Calculations on hexagonal NbMg₁₄Sb [#187] with DFT (r2SCAN) yield an average atomic basin volume of magnesium from Bader analysis of 15.6 Å3, an average atomic basin volume of niobium from Bader analysis of 79.2 Å3 and an average atomic basin volume of antimony from Bader analysis of 50.0 Å3.

With DFT (r2SCAN), we obtain for cubic SnCoFeZr [#216] an average atomic basin volume of zirconium from Bader analysis of 13.7 Å3, an average atomic basin volume of iron from Bader analysis of 14.7 Å3, an average atomic basin volume of cobalt from Bader analysis of 14.7 Å3 and an average atomic basin volume of tin from Bader analysis of 19.4 Å3.